Simulation summary

Ba2Al2O5 (barium aluminum oxide) (space group Imma) / r²SCAN / band gap pressure coefficient 8.8 meV/GPa / calculated derivative of the band gap with respect to ln V -1.12 eV / calculated direct-gap volume deformation potential a_V -1.12 eV / bulk modulus 128 GPa